{"formula": "AlTi₃C₂ MAX phase", "xc": "PET-OMAD-S (machine-learned potential)", "conventional cell volume (12 atoms) [Å³]": 149.1, "volume per atom [Å³]": 12.42}
{"formula": "CdMg₂O₃", "sg": "P3̄m1", "xc": "r2SCAN0", "conventional cell volume (Z = 1) [Å³]": 61.98}
{"formula": "Sn₄Mg₃", "sg": "R3̄m", "xc": "DFT (r2SCAN)", "conventional cell volume (hexagonal axes, 21 atoms) [Å³]": 531.3}
{"formula": "CdS", "sg": "P4₂/mnm", "xc": "DFT (PBEsol)", "conventional cell volume [Å³]": 208.8, "number of formula units Z": 4}
{"formula": "Y3Ge2", "sg": "P4/mbm", "xc": "DFT (PBEsol)", "conventional cell volume (10 atoms) [Å³]": 236.4}
{"formula": "MgCd6Se5Te2", "sg": "R3m", "xc": "DFT (PBEsol)", "conventional cell volume (hexagonal axes) [Å³]": 1249, "number of formula units Z": 3}
{"formula": "Na3LiPtO4", "sg": "Cm", "xc": "DFT (r2SCAN)", "conventional cell volume (Z = 2) [Å³]": 227.1}
{"formula": "PbB2GeO6", "sg": "R-3", "xc": "DFT (PBE)", "conventional cell volume (hexagonal axes, Z = 3) [Å³]": 342.8}
{"formula": "CrV", "sg": "Pm3̄m", "xc": "DFT (r2SCAN)", "conventional cell volume (Z = 1) [Å³]": 24.25}
{"formula": "NaLi2Cu3Zn2Al6S14", "sg": "C222", "xc": "hybrid DFT (HSE06)", "conventional cell volume (56 atoms) [Å³]": 1102}
{"formula": "PdAu2Zn6", "sg": "C2/m", "xc": "PET-OMAD-S (machine-learned potential)", "conventional cell volume [Å³]": 259.2, "number of formula units Z": 2}
{"formula": "MoTiN", "sg": "Imma", "xc": "SevenNet-l3i5 (machine-learned potential)", "conventional cell volume [Å³]": 145.8, "number of formula units Z": 4}
{"formula": "ZrHf₃Se₄H₈", "sg": "R3m", "xc": "PET-OMAD-S (machine-learned potential)", "conventional cell volume (hexagonal axes) [Å³]": 559.8, "number of formula units Z": 3, "volume per atom [Å³]": 11.66}
{"formula": "monoclinic ZnAs₂", "xc": "revPBE+D3", "conventional cell volume [Å³]": 544.1, "number of atoms in the cell": 24}
{"formula": "TaNi2Au", "sg": "Fmmm", "xc": "BEEF-vdW", "conventional cell volume [Å³]": 228.5, "number of formula units Z": 4, "volume per atom [Å³]": 14.28}
{"formula": "V₃C₂", "sg": "Fddd", "xc": "DFT (r2SCAN)", "conventional cell volume [Å³]": 821.6, "number of formula units Z": 16}
{"formula": "Pt₅Mn", "sg": "C2/m", "xc": "r2SCAN+rVV10", "remark": "not the ground state", "conventional cell volume [Å³]": 179.6, "number of atoms in the cell": 12, "volume per atom [Å³]": 14.97}
{"formula": "Li₂Mn₂C₁₂O₁₂·2H₂O", "sg": "P2₁/c", "xc": "DFT (r2SCAN)", "conventional cell volume (Z = 2) [Å³]": 749.4}
{"formula": "RuFe₂O₃Cl₄", "sg": "Immm", "xc": "r2SCAN+U+rVV10", "conventional cell volume [Å³]": 343.0, "number of formula units Z": 2}
{"formula": "ZrTiPb₂O₆", "sg": "P4/mmm", "xc": "SevenNet-0 (machine-learned potential)", "conventional cell volume [Å³]": 137.0, "number of formula units Z": 1}
{"formula": "Zn2OSe", "sg": "P21", "xc": "r2SCAN+rVV10", "conventional cell volume (80 atoms) [Å³]": 1356, "volume per atom [Å³]": 16.95}
{"formula": "MnNi₃Fe₄", "sg": "Pmmm", "xc": "DFT (r2SCAN)", "remark": "doubtful", "conventional cell volume [Å³]": 93.64, "number of atoms in the cell": 8}
{"formula": "PtSn₂S₆", "sg": "C2/m", "xc": "rev-vdW-DF2", "conventional cell volume (Z = 2) [Å³]": 387.4}
{"formula": "Ga₂Pt₅Sr", "sg": "Immm", "xc": "DFT (r2SCAN)", "conventional cell volume [Å³]": 284.0, "number of formula units Z": 2, "volume per atom [Å³]": 17.75}